Computed values

Formula & Symmetry & Case & measured & Functional & Remark & Result \\
\hline
Ir2Zn3Ga & C2/c, No. 15 & - & - & r2SCAN meta-GGA & - & average Ir Bader charge -0.99 e; average Zn Bader charge 0.45 e; average Ga Bader charge 0.62 e \\
Y2RuAg & Fm-3m & - & - & r2SCAN meta-GGA & - & plasma frequency 5.06 eV; root-mean-square Fermi velocity 6.24 ×10⁵ m/s; electrical resistivity times electron MFP 12.2 ×10⁻¹⁶ Ω m² \\
Fe2VAl & Fm-3m, No. 225 & - & - & r2SCAN meta-GGA & may be too low, without LO-TO splitting & highest lattice vibrational frequency 461 cm⁻¹ \\
Hg5STe4 & Imm2, No. 44 & - & - & r2SCAN meta-GGA & - & lowest ω_opt(Γ) (< 0 if imaginary) 14.79 cm⁻¹ \\
Ba5Au5Zn2 & C2/m, No. 12 & - & - & r2SCAN meta-GGA & - & C44 14.6 GPa; C55 11.1 GPa; C66 12.9 GPa; C15 -1.7 GPa; C25 2.2 GPa; C35 0.6 GPa \\
a-ZrO2/crystalline VAlN2 interface & - & - & - & r2SCAN with HSE06 band edges & a learned potential made the glass; doubtful & hole Schottky barrier 4.183 eV \\
BaCaCr2O8 & P-3m1, No. 164 & conduction electrons & - & r2SCAN with spin–orbit coupling & - & thermopower at 900 K for a doping level of 1e+18 cm⁻³ -864 uV/K; thermopower at 900 K for a doping level of 1e+19 cm⁻³ -666 uV/K; thermopower at 900 K for a doping level of 1e+20 cm⁻³ -467 uV/K; thermopower at 900 K for a doping level of 1e+21 cm⁻³ -269 uV/K \\
BiScF6 & R-3, No. 148 & - & - & r2SCAN meta-GGA & - & C15 -4.3 GPa \\
Sb2OSSe & C2/m, No. 12 & two-dimensional crystal, 1 layer & - & HSE06+D3 & - & surface electron affinity χ 3.15 eV \\
Pd4CuAl3 & P4/mmm, No. 123 & - & - & HSE06 hybrid DFT & doubtful: it includes the strain energy of another functional's geometry & E_form -0.90 eV per atom \\
LiCmMo2O8 & I-4, No. 82 & - & - & r2SCAN meta-GGA & - & magnitude of the Cm spin magnetic moment with spin-orbit coupling 6.30 μ_B \\
BaLaB12 & Fm-3m, No. 225 & - & - & r2SCAN meta-GGA & - & L* value 58; CIELAB red-green coordinate a* -7; b* coordinate in CIELAB colour space -4; CIELAB chroma C* 8 \\
Y4InTe3 (010) surface & Cmmm, No. 65 & - & - & r2SCAN meta-GGA & - & r2SCAN-calculated energy of nondissociative adsorption of H2 -0.20 eV \\
GdScSi & I4/mmm, No. 139 & - & - & r2SCAN meta-GGA & - & rms vibrational amplitude of gadolinium along a single axis at T = 0 K 0.035 Å; rms vibrational amplitude of scandium along a single axis at T = 0 K 0.049 Å; rms vibrational amplitude of silicon along a single axis at T = 0 K 0.052 Å \\
Ga3AsTe2Se & Cm, No. 8 & Cr_Ga & - & the study of a defect (r2SCAN+rVV10, against HSE06's band edges) & - & formation energy of the defect with the Fermi level at mid-gap, under growth conditions that favour it 1.39 eV \\
Ti2TaPd9 & P4/mmm, No. 123 & - & - & r2SCAN meta-GGA & - & product of resistivity and electron mean free path along the least favourable axis 29.3 ×10⁻¹⁶ Ω m² \\
PtGeSeS2 & C2/m, No. 12 & positive charge carriers (holes) & - & r2SCAN with spin–orbit coupling & The undoped crystal's own electrons and holes change the coefficient by 10 μV/K or more up to 10¹⁸ per cm³ at 900 K, and the second set's often at heavier doping and lower temperature too. Those values hang on the gap, and on giving electrons and holes the same relaxation time. r2SCAN usually makes a gap too narrow. HSE06 gives these bands a gap of 1.72 eV & thermopower at 600 K for a doping level of 1e+18 cm⁻³ 584 uV/K; thermopower at 600 K for a doping level of 1e+19 cm⁻³ 387 uV/K; thermopower at 600 K for a doping level of 1e+20 cm⁻³ 199 uV/K; thermopower at 600 K for a doping level of 1e+21 cm⁻³ 72 uV/K \\
Cu2CdGeTe4(001) [I-42m] with a CoPt(001) [P4/mmm] overlayer & - & - & - & r2SCAN+rVV10 & this method failed a lab check: work of separation & interfacial work of separation 2.09 J/m² \\
Zr2NbAl & P4/mmm, No. 123 & - & - & r2SCAN meta-GGA & - & mean imaginary dielectric constant ε₂ due to interband transitions at wavelengths of 800 to 2500 nm 31 \\
PtNi3O6 & R3, No. 146 & - & - & DFT (PBEsol) & without LO-TO splitting & ω_max(Γ) 603 cm⁻¹ \\
La3InO6 & Cmc21, No. 36 & C_i & - & r2SCAN, against HSE06's band edges & - & donor energy level below the bottom of the conduction band 0.92 eV; energy of the defect's acceptor level (E_VBM = 0) 3.55 eV; energy separation between the deepest defect level and the nearest band edge 2.00 eV \\
Pb5TaSb3O15 & P3m1, No. 156 & - & - & HSE06 hybrid DFT & - & calculated VBM–CBM gap 2.27 eV \\
Cs3LaNd2Se6 & C2/m, No. 12 & - & - & r2SCAN+rVV10 & 4f levels left out & E above hull 2 meV atom⁻¹; density 5.19 g/cc \\
Ti2Nb3Mo4 & P-3m1, No. 164 & - & - & r2SCAN meta-GGA & - & average volume per atom 16.4 A^3/atom \\
SrTaO2N (strontium tantalum oxynitride) & Cc, No. 9 & - & - & r2SCAN meta-GGA & - & Frohlich constant for electrons 1.59; electron polaron stabilization energy 114 meV; Fröhlich α (holes) 2.73; stabilisation energy of the hole polaron 199 meV; effective longitudinal optical phonon frequency 71 meV \\
C4H11NO2 & P21/c, No. 14 & at 1.5 GPa & - & r2SCAN+D3(BJ) & - & lowest ω_opt(Γ) (< 0 if imaginary) 73.85 cm⁻¹ \\
AcNbVO6 & C2, No. 5 & - & - & HSE06 hybrid DFT & - & calculated smallest direct gap 3.05 eV; calculated electronic band gap Eg with SOC included 3.01 eV \\
Rb2AlNp3O12 & R-3m & - & - & r2SCAN meta-GGA & - & density of states at the Fermi level with spin-orbit coupling 0.67 per eV per atom \\
CsB9H14 (cesium tetradecahydrononaborate) & P-1, No. 2 & conduction electrons & - & r2SCAN with spin–orbit coupling & - & thermopower at 900 K for a doping level of 1e+18 cm⁻³ -750 uV/K; thermopower at 900 K for a doping level of 1e+19 cm⁻³ -552 uV/K; thermopower at 900 K for a doping level of 1e+20 cm⁻³ -353 uV/K; thermopower at 900 K for a doping level of 1e+21 cm⁻³ -148 uV/K \\
Pb4Zr3TiO12 (PZT 75/25) & I4mm, No. 107 & - & - & r2SCAN meta-GGA & - & E_form -2.65 eV per atom \\
alpha-titanium & - & - & bulk modulus = 108.4 GPa (α) & PET-OMAD-S (machine-learned potential) & - & B0 109 GPa \\
La2Rh3Ge & R-3m & -1.5% biaxial strain in the (0001) plane & - & HSEsol & - & average volume per atom 18.0 A^3/atom \\